Calculated properties

YZnSnH [#156] by r2SCAN -> theoretical density 6.33 g/cc, energy relative to the most stable decomposition products 67 meV per atom, cohesive energy Ec 3.32 eV per atom
dicopper sulfate [#70], ultrathin sheet, 1 layer by r2SCAN+D3(BJ) -> energy of cleavage 0.59 J m⁻²
Cs4ZrSe4 [#114], no spin by PBE -> average volume per atom 45.2 Å3/atom
BaMn2N2 [I4/mmm], transition: Néel by r2SCAN fit to orders -> molecular-field Néel point (fit to ordered spin states) 3213 K, Weiss temperature θ from a fit to spin-configuration energies -3991 K, magnon bandwidth from energy mapping 552 meV, magnon velocity from energy mapping 124.3 km/s
Co6PdPt [P63/mmc] by r2SCAN -> average volume per atom 12.0 Å3/atom
Pd2BiSb [#187], neutral Sb_Pd, 32-atom cell by PBE -> electronic DOS in a window of about ±0.4 eV centered on the Fermi energy 0.481 states/eV per atom
Rb2TlTaS4 [#121] by r2SCAN+rVV10 -> formation energy per atom -1.24 eV per atom
calcium dihydride (110) [#225] by r2SCAN -> E_surf 0.55 J m⁻²
Ag2BC2 [#139] by MACE-MPA-0 (machine-learned potential) (remark: doubtful: it relaxed to a cell whose proportions differ from the given one's by over 8%) -> softest optical mode frequency at q = 0 (negative if unstable) 58.05 1/cm
Pr3Au5In [#193] by r2SCAN -> shear modulus μ 13.5 GPa, modulus of elasticity in tension 38.3 GPa
GaB2N2P [#119] by MACE-MPA-0 (machine-learned potential) (remark: without LO-TO splitting) -> highest phonon wavenumber at q = 0 (without LO–TO splitting) 701 1/cm
trimagnesium diantimonide [#164], -1.5% biaxial strain in the (0001) plane by LAK -> strain-induced change in total energy 4.290 meV per atom, mean in-plane stress (negative in compression) -1.736 GPa